Formula, Symmetry, System, Theory, Remark, Result
BiCmCl₆, C2, -, r²SCAN+rVV10, -, formation energy from the elements -1.9 eV/atom
Li₃SbO₄, P2/c, "Cl(O), on the 4g position, fractional coordinates 0.26, 0.14, 0.02", r²SCAN with HSE06 band edges, -, unpaired-spin count for q = +1 0.00; unpaired-spin count for q = 0 1; unpaired-spin count for q = -1 0.00
Cs₂AuCl, Cmcm, -, r2SCAN, -, length of lattice vector a 5.009 angstrom; unit-cell parameter b 27.16 angstrom; unit-cell edge length c 4.956 angstrom; theoretical density 4.909 g/cm3; mean nearest-neighbour distance 3.332 angstrom
ordered Hf₀.₇₅Zr₀.₂₅Ru, Pmmm, -, r2SCAN, -, second-order elastic constant C11 394 GPa; second-order elastic constant C12 108 GPa; second-order elastic constant C13 109 GPa; second-order elastic constant C22 335 GPa; second-order elastic constant C23 170 GPa; second-order elastic constant C33 334 GPa
Ca4Al2Si2O11, C2, interstitial H, r²SCAN with HSE06 band edges, -, (+/-) charge transition level above the VBM 3.83 eV; (+/-) charge transition level below the CBM 2.74 eV
Y₂MgGa₂, P4/mbm, -, r2SCAN, -, g(E_F) 0.58 per eV per atom
Ag₂Au₆BiSb, C2, -, AM05, -, electronic density of states near the Fermi level (within about 0.2 eV) 0.363 states/eV per atom
Na2Y2BiTe2, P-3m1, (0001) surface, r²SCAN+rVV10, -, workfunction 2.6 eV
C2/m As2Te3(201) on P42/nmc HfO2(001), -, -, r²SCAN+rVV10, -, ideal work of separation (W_sep) 0.29 J/m^2; smallest cross-interface atomic separation 2.84 angstrom; potential step due to the interface dipole -0.47 eV
RhGa on 4H-SiC(000-1), -, -, r²SCAN with HSE06 band edges, this method failed its lab check, E_c − E_F at the interface 1.71 eV; E_F − E_v at the interface 1.43 eV
CsVS₂O₈, P-3, "Hᵢ[0], periodic cell with 36 atoms", r2SCAN, -, net spin magnetisation per cell 7 Bohr magnetons; highest spin moment of any atom 1.950 Bohr magnetons
CuSeO₄, C2/c, calculated at 300 K, r2SCAN, -, κ_ph ∥ a 8.2 W m⁻¹ K⁻¹; κ_L along b 2.6 W m⁻¹ K⁻¹; κ_lat (c axis) 5.8 W m⁻¹ K⁻¹
CdAlSbTe, R3m, -, HSE06+SOC, -, electrical conductivity per relaxation time σ/τ of the undoped material at 900 K 0.00026 ×10¹⁸ per Ω m s
HgCd₂Se₃, Cc, -, r²SCAN+rVV10, -, E_above_hull 12 meV atom⁻¹; cohesive energy of the solid 2.47 eV/atom; theoretical density 6.41 g/cm3; formation enthalpy with spin-orbit coupling -0.559 eV/atom
Pt(001) on LaInO3(100) (orthorhombic perovskite structure), -, -, r²SCAN+rVV10, this method failed a lab check: a work of adhesion's change between two substrates, separation work 1.85 J/m^2; work of adhesion W_ad (at most 2γ_metal) 1.85 J/m^2; contact angle (CA) 105 degrees
W(110) on Nb2O5(111) (B-type pentoxide structure), -, -, r²SCAN+rVV10 with HSE06 band edges, -, E_c − E_F at the interface 0.42 eV
ordered Sr₀.₅Ca₁.₅Ge, Pmc2₁, "Ho(Ca), 2a site, fractional coordinates 0, 0.33, 0.37, growth limit where the defect forms most readily", r²SCAN with HSE06 band edges, -, formation energy at the VBM for charge state +1 -0.48 eV; formation energy at the VBM for charge state 0 0.33 eV
MgPt5Al4, P4/mmm, -, r2SCAN, -, electronic density of states near the Fermi level (within about 0.2 eV) 0.354 states/eV per atom; C11 169.6 GPa; C12 193.1 GPa; C13 179.2 GPa; C33 196.5 GPa; C44 87.09 GPa
Sc₄GaC₂Bi, P-6m2, -, r2SCAN, -, EFG tensor eigenvalue V_zz for Ga -19.8 ×10²¹ V/m²; Ga quadrupolar asymmetry parameter η_Q 0.00; absolute value of eQV_zz/h at the gallium nucleus 81.9 MHz; maximum gallium nuclear quadrupole resonance (NQR) frequency 41.0 MHz; EFG tensor eigenvalue V_zz for C 0.51 ×10²¹ V/m²; C quadrupolar asymmetry parameter η_Q 0.00
NaCr(CO3)2, R-3, -, r²SCAN+U, -, J_s 0.34 T
Cd₅OS₄, I-4m2, calculated at 300 K, r2SCAN, -, heat-carrier mean free path (median) 68 nm; median group speed of heat-conducting phonon modes 1.8 km/s; median lifetime of heat-carrying phonons 35 ps
NaCdIn2(PO4)3, C2/c, -, r2SCAN, -, energy offset between the first and second valence bands 0.00 eV
YMgPd, P-62m, (10-10) face, r2SCAN, -, surface energy 1.1 J/m^2
hexagonal K₃Sb, -, 121Sb Mössbauer effect, r²SCAN+rVV10, -, chemical isomer shift of antimony with respect to InSb 0.94 mm/s; nuclear quadrupole coupling constant of antimony -1.30 mm/s; EFG tensor eigenvalue V_zz for Sb 2.96 ×10²¹ V/m²; Sb quadrupolar asymmetry parameter η_Q 0.00
wurtzite CdTe, -, -, r2SCAN, -, temperature coefficient of the valence band edge at 300 K (fixed lattice) 0.19 meV/K; shift of the valence band top due to zero-point vibrations in a fixed cell 21 meV; fixed-lattice ΔE_VBM(300 K) 67 meV
CrO₃, Ama2, -, r²SCAN+rVV10, -, m_e* along a 4.5 m0; electron effective mass along b 10 m0; c-axis electron effective mass 17 m0
Fm-3m Pt(100) on Amm2 BaTiO3(100), -, -, r²SCAN+rVV10, -, smallest cross-interface atomic separation 2.10 angstrom; potential step due to the interface dipole 1.24 eV
CsCl-type LaHg, Pm-3m, "(100) surface, ending in La over Hg and, on the other side, ending in Hg over La", r2SCAN, -, average surface energy of the two slab faces 0.99 J/m^2; average isotropic surface stress (positive = tensile) 0.5 N/m
MgZn2F6, P-31m, "(10-10) surface, 4.4 Å film", HSEsol, -, calculated smallest valence-to-conduction band gap at the same k-point 6.772 eV
CoMn₂O₆, Cmce, -, r²SCAN+U+rVV10 shifted to the HSE06 gap, -, refractive index extrapolated to infinite wavelength 2.59; high-frequency dielectric constant ε_∞ 6.69; index of refraction n for 589 nm light 2.80; Δn(λ → ∞) 0.572; Δn(589 nm) 0.682; Abbe no. 8.4
BeGa₂SiN₄, I-4, (112) face, r2SCAN, may be polar, surface energy 2.7 J/m^2
Li₃MgHf₁₂N₁₆, Amm2, -, r2SCAN, -, theoretical density 11.23 g/cm3; energy above the lowest-energy combination of other phases 1 meV atom⁻¹; cohesive energy of the solid 6.81 eV/atom; density of states at the Fermi level 0.12 per eV per atom